Calculated properties

1. Ga5InTi4 [P4/m]: r²SCAN Ti 3d electron count per atom (filled states) 3.0, occupied Ti 3d band centre relative to EF -1.49 eV, In 5s electron count per atom (filled states) 1.0, occupied In 5s band centre relative to EF -6.55 eV, In 5p electron count per atom (filled states) 2.3, occupied In 5p band centre relative to EF -3.41 eV
2. Ga3Ti5S [P63/mcm]: r²SCAN Ti 3d electron count per atom (filled states) 2.9, occupied Ti 3d band centre relative to EF -1.64 eV, Ga 4s electron count per atom (filled states) 1.2, occupied Ga 4s band centre relative to EF -6.54 eV, Ga 4p electron count per atom (filled states) 2.6, occupied Ga 4p band centre relative to EF -2.24 eV
3. Al3CuTb3Ge2 [P-62m]: r²SCAN Tb 5d electron count per atom (filled states) 2.3, occupied Tb 5d band centre relative to EF -2.56 eV, Cu 3d electron count per atom (filled states) 9.7, occupied Cu 3d band centre relative to EF -3.85 eV, Al 3p electron count per atom (filled states) 2.2, occupied Al 3p band centre relative to EF -3.36 eV
4. zincalstibite (Zn2AlSbO12H12): r2SCAN+rVV10 Zn 3d electron count per atom (filled states) 10, DOS-weighted average of E − E_VBM over occupied Zn 3d states -3.87 eV, Al 3p electron count per atom (filled states) 0.7, DOS-weighted average of E − E_VBM over occupied Al 3p states -4.83 eV, Sb 5s electron count per atom (filled states) 0.7, DOS-weighted average of E − E_VBM over occupied Sb 5s states -9.59 eV
5. NiVSi [Pnma]: r²SCAN V 3d electron count per atom (filled states) 4.0, occupied V 3d band centre relative to EF -1.93 eV, Ni 3d electron count per atom (filled states) 8.9, occupied Ni 3d band centre relative to EF -2.83 eV, Si 3p electron count per atom (filled states) 3.2, occupied Si 3p band centre relative to EF -4.14 eV
6. ThCeSr2P4 [P2/m]: r2SCAN+rVV10 Ce 5d electron count per atom (filled states) 2.3, Ce 4f electron count per atom (filled states) 1.0, DOS-weighted average of E − E_VBM over occupied Ce 4f states -0.53 eV, Th 6d electron count per atom (filled states) 2.5, Th 5f electron count per atom (filled states) 0.5, DOS-weighted average of E − E_VBM over occupied Th 5f states -0.79 eV
7. GaAu6Ba2Si [Fm-3m]: r²SCAN Ga 4p electron count per atom (filled states) 3.0, occupied Ga 4p band centre relative to EF -3.29 eV, Si 3p electron count per atom (filled states) 3.3, occupied Si 3p band centre relative to EF -4.35 eV
8. LiLa4NiO8 [Cmmm]: r2SCAN+U O 2p electron count per atom (filled states) 4.9, DOS-weighted average of E − E_VBM over occupied O 2p states -1.91 eV
9. NdPr2Rb3O6 [C2/m]: r²SCAN Rb 4p electron count per atom (filled states) 5.9, DOS-weighted average of E − E_VBM over occupied Rb 4p states -9.89 eV, Pr 5d electron count per atom (filled states) 1.3, DOS-weighted average of E − E_VBM over occupied Pr 5d states -1.38 eV, Nd 5d electron count per atom (filled states) 1.3, DOS-weighted average of E − E_VBM over occupied Nd 5d states -1.37 eV
10. WTaAgO6 [P-31c]: r²SCAN Ag 4d electron count per atom (filled states) 9.9, DOS-weighted average of E − E_VBM over occupied Ag 4d states -1.31 eV, Ta 5d electron count per atom (filled states) 2.3, DOS-weighted average of E − E_VBM over occupied Ta 5d states -5.27 eV, W 5d electron count per atom (filled states) 3.0, DOS-weighted average of E − E_VBM over occupied W 5d states -5.80 eV
11. NdTeF [P4/nmm]: r²SCAN F 2p electron count per atom (filled states) 5.6, DOS-weighted average of E − E_VBM over occupied F 2p states -6.67 eV
12. cubic dilithium sulfide: r²SCAN S 3p electron count per atom (filled states) 5.4, DOS-weighted average of E − E_VBM over occupied S 3p states -1.30 eV
13. Ga4PtY [P-1]: r²SCAN Y 4d electron count per atom (filled states) 2.2, occupied Y 4d band centre relative to EF -2.83 eV, Pt 5d electron count per atom (filled states) 8.9, occupied Pt 5d band centre relative to EF -4.01 eV, Ga 4s electron count per atom (filled states) 1.1, occupied Ga 4s band centre relative to EF -6.87 eV
14. Ga2CuRh4Y [P4/mmm]: r²SCAN Ga 4s electron count per atom (filled states) 1.1, occupied Ga 4s band centre relative to EF -6.93 eV, Ga 4p electron count per atom (filled states) 2.1, occupied Ga 4p band centre relative to EF -3.39 eV
15. AlZn3Cu4Y2 [P-4m2]: r²SCAN Y 4d electron count per atom (filled states) 2.3, occupied Y 4d band centre relative to EF -2.19 eV, Cu 3d electron count per atom (filled states) 9.8, occupied Cu 3d band centre relative to EF -3.24 eV, Zn 3d electron count per atom (filled states) 9.9, occupied Zn 3d band centre relative to EF -7.39 eV
16. Nb2FeCoIr2Zn2 [P-4m2]: r²SCAN Ir 5d electron count per atom (filled states) 8.1, occupied Ir 5d band centre relative to EF -3.33 eV, Zn 3d electron count per atom (filled states) 9.9, occupied Zn 3d band centre relative to EF -7.23 eV